When Sb2Se2Te (R3m) is calculated with r²SCAN+D3(BJ), the unit cell volume (hexagonal axes, 15 atoms) is 432.6 Å³.
When SrNi12 (I4/mmm) is calculated with r2SCAN, the volume of the conventional unit cell (Z = 2) is 319.3 Å³.
When zinc blende niobium nitride is calculated with revPBE, the cell volume V (8 atoms) is 109.7 Å³.
When CoNi11Zn4C2 (Fmmm) is calculated with SevenNet-0 (machine-learned potential), the cell volume V is 794.6 Å³, the number of atoms in the cell is 72 and the volume per atom is 11.04 Å³.
When A15 Ti3Ir is calculated with r2SCAN, the volume of the unit cell is 125.3 Å³, the number of formula units Z is 2 and the volume per atom is 15.66 Å³.
When CaCuAs (I4_1md) is calculated with PBEsol, the conventional cell volume (Z = 4) is 236.5 Å³.
We ran r²SCAN+rVV10 on Ni3B (Pnma) and found that its unit cell volume (Z = 4) is 145.1 Å³ and its volume per atom is 9.070 Å³.
When Nb4SiTe4 (Pbam) is calculated with PBEsol, the unit cell volume (Z = 4) is 931.0 Å³.
When MgS2 (C2/m) is calculated with RPBE, the unit cell volume (Z = 2) is 129.8 Å³.
When Ca2AgAuAs2 (Pmmn) is calculated with r2SCAN, the unit cell volume is 269.1 Å³, the number of atoms in the cell is 12 and the volume per atom is 22.43 Å³.
When RaSn2O5 (P-1) is calculated with HSE06, the unit cell volume (32 atoms) is 545.3 Å³.
When Cs7TlMg4CoMn3(CN)24 (R3m) is calculated with r2SCAN, the cell volume V (hexagonal axes) is 3418 Å³, the number of formula units Z is 3 and the volume per atom is 17.80 Å³.